Calculated properties

Ba3 Ge1 S4 [Pm-3m] / GGA-PBEsol / unit cell volume: 236.1 Å³ / number of atoms in the cell: 8
IrAs3 [Im-3] / HSEsol / unit cell volume (32 atoms): 597.1 Å³ / volume per atom: 18.66 Å³
As1 F4 K1 [C2] / GGA-PBEsol / unit cell volume (Z = 2): 208.0 Å³
Cs1 I6 Pt1 Rb1 [F-43m] / LDA / volume of the conventional unit cell (Z = 4): 1306 Å³
Cr1 Fe3 [P4/mmm] / WC / cell volume (Z = 1): 44.24 Å³
wurtzite gallium arsenide / GFN1-xTB (tight binding) / unit cell volume (Z = 2): 96.26 Å³
La8 S1 [P-62m] / r²SCAN / unit-cell volume (9 atoms): 314.8 Å³
K7CrSb4 [Pmn21] / GGA-PBE / conventional cell volume (24 atoms): 939.6 Å³
Hf1 Sn1 [Pnma] / GGA-PBEsol / unit-cell volume: 174.4 Å³ / number of atoms in the cell: 8
Au3 Mo1 [R-3m] / r²SCAN / volume of the conventional unit cell (hexagonal axes, 12 atoms): 203.2 Å³
La1 Mn1 Ni2 [P6_3/mmc] / r²SCAN / cell volume V: 147.7 Å³ / number of atoms in the cell: 8 / volume per atom: 18.46 Å³
H4 N1 O4 Re1 [I4_1/a] / GGA-PBE / conventional cell volume (Z = 4): 498.4 Å³